Computed values

crystal; symmetry; functional; remark; result
orthorhombic lithium tetrahydroborate; -; r2SCAN; -; "unit cell volume 205.9 Å³; number of atoms in the cell 24; volume per atom 8.580 Å³"
RbAuSe; Cmcm; PBE; -; "unit cell volume (Z = 4) 426.8 Å³; volume per atom 35.56 Å³"
BaCo2GeP; I4mm; r2SCAN; -; unit cell volume (10 atoms) 185.9 Å³
WZrGe2; P-6m2; r2SCAN; -; unit cell volume (4 atoms) 69.89 Å³
NbC (niobium monocarbide); F-43m; HSE06; -; unit cell volume (8 atoms) 111.0 Å³
cristobalite-type boron phosphate; -; r2SCAN; -; "unit cell volume 126.1 Å³; number of formula units Z 2; volume per atom 10.51 Å³"
Ti2ZnGa; P4/mmm; TM; -; unit cell volume (Z = 1) 60.24 Å³
NbAs (niobium arsenide); I41md; PBE; -; "unit cell volume 143.4 Å³; number of formula units Z 4"
La2AsSb; R-3m; GAM; -; "unit cell volume (hexagonal axes) 405.8 Å³; number of formula units Z 3"
Zn4Hg3Se3Te4; R3m; r2SCAN; -; unit cell volume (hexagonal axes, Z = 3) 1213 Å³
Ce2GaSb4As; Cmmm; PBEsol; -; "unit cell volume 754.4 Å³; number of formula units Z 4"
Ba2Ag5Al5; Amm2; r2SCAN; -; unit cell volume (24 atoms) 530.9 Å³
Ta3W13; Amm2; EAM (force field); -; "unit cell volume 517.1 Å³; number of formula units Z 2; volume per atom 16.16 Å³"
LuOH; R-3m; r2SCAN; -; "unit cell volume (hexagonal axes) 209.9 Å³; number of formula units Z 6"
HfTiRu; Cmcm; PBEsol; -; "unit cell volume (Z = 4) 196.5 Å³; volume per atom 16.38 Å³"
LaB2C2; P4/mbm; r2SCAN+rVV10; -; unit cell volume (10 atoms) 115.5 Å³
LiYInP2; Pmmm; PET-OMAD-S (machine-learned potential); -; "unit cell volume 93.04 Å³; number of atoms in the cell 5"
TaCuCo4; F-43m; EAM (force field); -; unit cell volume (Z = 4) 297.2 Å³
Hf15CdGe16; Cm; r2SCAN; -; "unit cell volume 1174 Å³; number of atoms in the cell 64"
HfV2SSe5; P3m1; rev-vdW-DF2; -; "unit cell volume 188.6 Å³; number of formula units Z 1"
SnGeSiS6; P1; r2SCAN+rVV10; -; unit cell volume (27 atoms) 622.6 Å³
LaPtI; P-3m1; rev-vdW-DF2; -; "unit cell volume 198.4 Å³; number of formula units Z 2"
V3InN4; Pm-3m; r2SCAN; "not the ground state; doubtful"; unit cell volume (Z = 1) 80.78 Å³
Al3RhO6; C2; r2SCAN+rVV10; -; unit cell volume (40 atoms) 360.0 Å³
LaPtAu2; C2/c; MACE-MPA-0 (machine-learned potential); -; "unit cell volume 354.6 Å³; number of atoms in the cell 16"
CaCu2Al; R-3m; PBEsol; -; "unit cell volume (hexagonal axes, 12 atoms) 225.9 Å³; volume per atom 18.82 Å³"
PdPbF6; R-3m; PBEsol; -; "unit cell volume (hexagonal axes) 318.1 Å³; number of formula units Z 3; volume per atom 13.25 Å³"
Mg2PtAg; Cmmm; PET-MAD-S 1.6 (machine-learned potential); -; "unit cell volume 132.2 Å³; number of formula units Z 2"
Sn7SiC8; P3m1; rev-vdW-DF2; -; "unit cell volume (16 atoms) 256.3 Å³; volume per atom 16.02 Å³"
Ga5NAs3P; R3m; r2SCAN; -; unit cell volume (hexagonal axes, Z = 3) 597.9 Å³
δ-uranium(VI) oxide; -; r2SCAN+U; -; unit cell volume (4 atoms) 71.04 Å³
Al8Te3Se3S2; Pm; r2SCAN+D3(BJ); -; "unit cell volume 422.6 Å³; number of formula units Z 1"